r2SCAN predicts that PdPtCu4 [F-43m, #216] has a wavelength (dip in reflectance) of 390 nm and a reflectance (dip in reflectance) of 54 %.
r2SCAN predicts that LaGaN [R-3m, #166] has a wavelength (dip in reflectance) of 410 nm and a reflectance (dip in reflectance) of 33 %.
r2SCAN gives Y3Pt8Ag [R3m, #160] a wavelength (dip in reflectance) of 700 nm and a reflectance (dip in reflectance) of 51 %.
r2SCAN gives EuAu2Si2 [I4/mmm, #139] a wavelength (dip in reflectance) of 650 nm and a reflectance (dip in reflectance) of 44 %.
r2SCAN gives Sc5RhPt4 [P4/mmm] a wavelength (dip in reflectance) of 450 nm and a reflectance (dip in reflectance) of 18 %.
r2SCAN gives MgAuZn [P6_3/mmc, #194] a wavelength (dip in reflectance) of 490 nm and a reflectance (dip in reflectance) of 61 %.
r2SCAN gives TiTa2Si2 [P4/mbm, #127] a wavelength (dip in reflectance) of 440 nm and a reflectance (dip in reflectance) of 43 %.
r2SCAN+rVV10 predicts that Cs2NaGeSb2 [Ibam, #72] has a wavelength (dip in reflectance) of 660 nm and a reflectance (dip in reflectance) of 28 %.
r2SCAN gives Ba2RhPd3As4 [P-4m2, #115] a wavelength (dip in reflectance) of 440 nm and a reflectance (dip in reflectance) of 27 %.
r2SCAN gives LaPtAu [Imm2] a wavelength (dip in reflectance) of 620 nm and a reflectance (dip in reflectance) of 40 %.
r2SCAN gives NbAuZn4 [P6/mmm, #191] a wavelength (dip in reflectance) of 460 nm and a reflectance (dip in reflectance) of 35 %.
r2SCAN predicts that Sc2RhAg [P4/mmm, #123] has a wavelength (dip in reflectance) of 420 nm and a reflectance (dip in reflectance) of 31 %.